Computed values

Bi2MnTiO6 (Pm, monoclinic) by r²SCAN+U => energy above hull 37 meV/atom, density 7.08 g/cm³, formation energy with spin-orbit coupling -1.984 eV/atom
ordered Hg0.5Cd0.5Te (P-4m2, tetragonal) by r²SCAN+rVV10 => electron mass (in the ab plane) 0.038 m_e, electron mass (along c) 0.040 m_e
Li2TlInCl6 (R-3, rhombohedral) by r²SCAN+rVV10 => field gradient Vzz (Li) 0.006 ×10²¹ V/m², field gradient's asymmetry (Li) 0.00, quadrupole coupling size (Li) 0.0059 MHz, highest NQR line (Li) 0.0029 MHz, field gradient Vzz (Tl) -9.37 ×10²¹ V/m², field gradient's asymmetry (Tl) 0.00
FeSeS (P21/c, monoclinic), Se_S^0, vs. pure elements, 24 atoms/cell by GGA-PBEsol => formation energy 0.53 eV
ordered Mg0.2Cd0.8S (I-4, tetragonal), Ni_Mg by r²SCAN+rVV10 with HSE06 band edges => zero phonon line (electron capture at charge +1) 1.96 eV, relaxation energy (electron capture at charge +1) 0.33 eV, mean phonon energy (electron capture at charge +1) 31 meV, lower bound on the Huang Rhys factor (electron capture at charge +1) 10.6, classical barrier to nonradiative capture (electron capture at charge +1) 2.00 eV, emission peak if radiative (electron capture at charge +1) 1.63 eV
CaAu4Zn (Cmcm, orthorhombic) by r²SCAN => nearest neighbours (Au–Zn) 2.54 Å, nearest neighbours (Au–Au) 2.79 Å, nearest neighbours (Ca–Au) 3.01 Å
Hf3O3N2 (Cm), N on O's site, site 2a at 0.11 0 0.18 by HSE (remark: further charges may be stable) => transition level above valence band (0/-1) 0.50 eV, transition level below conduction band (0/-1) 4.04 eV
Cs2GeSe3 (C2/m) by r²SCAN+rVV10 => nearest neighbours (Ge–Se) 2.30 Å, nearest neighbours (Cs–Se) 3.51 Å
ordered Ga0.5Al0.5Sb (I-42d, tetragonal), Al_i by HSE => transition level above valence band (+1/0) 1.40 eV, transition level below conduction band (+1/0) 0.01 eV
double perovskite lanthanum magnesium titanate, 600 K by r²SCAN => frequency below which heat is carried in 100 nm grains (50%) 65 cm-1, frequency below which heat is carried in 100 nm grains (90%) 361 cm-1
Ni(001) coating on Nb-terminated Nb2AlC(0001) by r²SCAN+rVV10 => spacing 2.12 Å
KB21H18 (C2), H vacancy, site 4c at 0.24 0.78 0.23 by r²SCAN with HSE06 band edges => transition level above valence band (+1/0) 2.92 eV, transition level below conduction band (+1/0) 2.50 eV, transition level above valence band (0/-1) 4.06 eV, transition level below conduction band (0/-1) 1.37 eV
CaNiPd (Imma) by r²SCAN => electrons per atom (filled shells, Ni 3d) 9.0, band centre from the Fermi level (filled shells, Ni 3d) -1.40 eV, electrons per atom (filled shells, Pd 4d) 9.5, band centre from the Fermi level (filled shells, Pd 4d) -3.28 eV
IrBi4 (I41/a) by r²SCAN+rVV10 => permittivity at 633 nm (ε1) -1.8, permittivity at 633 nm (ε2) 21
Sc4Cu2ZnGa (R-3m, rhombohedral) by r²SCAN => mean Bader charge (Sc) 1.48 e, mean Bader charge (Cu) -1.39 e, mean Bader charge (Zn) -1.47 e, mean Bader charge (Ga) -1.68 e
NiB(010) on top of cubic CdSe(110) by r²SCAN+rVV10 => shortest distance across 2.40 Å, interface dipole 0.05 eV
Ti5Sn2C3 (R-3m) by r²SCAN => volume 13.9 Å³ per atom
BaZnF4 (barium zinc fluoride) (Cmc21, orthorhombic), H_i by r²SCAN with HSE06 band edges => transition level above valence band (+1/-1) 4.83 eV, transition level below conduction band (+1/-1) 2.30 eV
CaRu2GeP (I4mm, tetragonal) by r²SCAN => mean interband ε2 from 800 to 2500 nm 15
orthorhombic silicon phosphide (Cmc21, orthorhombic) by r²SCAN+rVV10 and r²SCAN (remark: signs depend on the cell's orientation) => piezoelectric strain coefficient (d15) 1.4 pC/N, piezoelectric strain coefficient (d24) 1.0 pC/N, piezoelectric strain coefficient (d31) 0.0 pC/N, piezoelectric strain coefficient (d32) -0.2 pC/N, piezoelectric strain coefficient (d33) 1.3 pC/N
Zr2NTe (P63/mmc, hexagonal) by PET-MAD-S 1.6 (machine-learned potential) => shear modulus (Hill average) 84.99 GPa, Young's modulus (Hill average) 210.5 GPa, elastic constant C11 236.5 GPa, elastic constant C12 92.26 GPa, elastic constant C13 72.65 GPa, elastic constant C33 258.5 GPa
LaYIr2AlGa2 (Cm), 1 + 1 superlattice by vdW-DF-cx => density of states within about 0.4 eV of the Fermi level 0.537 states/eV per atom
Y3N (R-3c, rhombohedral) by GGA-PBEsol => resistivity from phonons at 300 K (in the basal plane) 97.73 μΩ cm, resistivity from phonons at 300 K (along c) 45.19 μΩ cm, electron-phonon coupling constant λ 0.563, electrons' mean free path at 300 K 2.447 nm
zinc-blende SiGe (F-43m), B on Si's site next to Sn on Ge's site, an ordered alloy by HSE (remark: B_Si–Sn_Ge(-1) can rearrange into a lower defect; B_Si(-1) can rearrange into a lower defect; Sn_Ge(0) can rearrange into a lower defect) => binding energy (positive if they attract) (B_Si(-1) + Sn_Ge(0) → B_Si–Sn_Ge(-1)) 0.16 eV